Calculated properties

[r2SCAN+rVV10] amorphous La59Hf41 oxide (remark: a learned potential made the glass): S_vib(300 K) = 2.91 k_B per atom, phonon zero-point energy = 56.2 meV atom⁻¹
[PBEsol, quasi-harmonic to first order, at constant pressure, with the electrons' part, if any] NbBO₄ (I4₁/amd): heat capacity at constant pressure at 300 K by PBEsol = 91.2 J/(mol K)